Computed values

Within r2SCAN, Fe2Ta (Fd-3m) is found to have a shortest Fe–Fe distance of 2.42 Å and a first-neighbor distance r(Ta–Fe) of 2.84 Å.
Al2Ba5Si7 (C2/m) was studied in r2SCAN, where its shortest Si–Si distance equals 2.43 Å, its first-neighbor distance r(Al–Si) equals 2.44 Å and its first-neighbor distance r(Ba–Si) equals 3.36 Å.
Within r2SCAN+rVV10, ThPoS (Pnma) is found to have a first-neighbor distance r(Th–S) of 2.85 Å and a first-neighbor distance r(Th–Po) of 3.34 Å.
Within r2SCAN, GaAu5Sb (P4/mmm) is found to have a shortest Au–Au distance of 2.89 Å, a first-neighbor distance r(Au–Ga) of 2.89 Å and a first-neighbor distance r(Au–Sb) of 2.89 Å.